| crystal | symmetry | theory | volume of the unit cell (Z = 1) [Å³] | volume per atom [Å³] |
|---|---|---|---|---|
| Li2HgSc2Te5 | P3m1 | r2SCAN+rVV10 | 274.2 | 27.42 |